Computed values

[GLLB-SC] zinc-blende BeS: harmonic average of the effective mass of holes over crystal directions = 0.493 m_e